DFT results

At the rVV10 level, Ga4TeSe3 (space group Pm) shows an average distance from Se to its 3 nearest neighbors of 2.534 Å and an average distance from Te to its 3 nearest neighbors of 2.673 Å.